{"compound": "R-3m YOF(0001) on Cmcm InVO4(010)", "method": "r²SCAN+rVV10", "work of separation [J/m²]": 0.92, "shortest interatomic distance across the interface [Å]": 2.02, "dipole-induced potential shift at the interface [eV]": -1.03}
{"compound": "Fm-3m zirconium nitride (100)/Pnma germanium selenide (100) interface", "method": "r²SCAN+rVV10", "remark": "this method failed a lab check: work of separation", "work of separation [J/m²]": 0.93}